Compound & Symmetry & Theory & Remark & Result \\
\hline
Zr$_5$Rh & Cmmm, No. 65 & r²SCAN & - & elastic constant C$_{11}$ 150 GPa; elastic constant C$_{12}$ 58.0 GPa; elastic constant C$_{13}$ 92.8 GPa; elastic constant C$_{22}$ 170 GPa; elastic constant C$_{23}$ 87.5 GPa; elastic constant C$_{33}$ 140 GPa \\
AgCoF$_4$ & Cmmm, No. 65 & r2SCAN+U & elastically unstable & elastic constant C$_{11}$ 95.3 GPa; elastic constant C$_{12}$ 33.6 GPa; elastic constant C$_{13}$ 46.0 GPa; elastic constant C$_{22}$ 138 GPa; elastic constant C$_{23}$ 67.4 GPa; elastic constant C$_{33}$ 135 GPa \\
ordered Sr$_{0.625}$Ca$_{0.375}$ & P4/mmm, No. 123 & r²SCAN & - & elastic constant C$_{11}$ 22.2 GPa; elastic constant C$_{12}$ 5.6 GPa; elastic constant C$_{13}$ 12.3 GPa; elastic constant C$_{33}$ 17.2 GPa; elastic constant C$_{44}$ 10.7 GPa; elastic constant C$_{66}$ 3.3 GPa \\
Cu(BF$_4$)F & P4/n, No. 85 & r²SCAN & - & elastic constant C$_{16}$ 1.5 GPa \\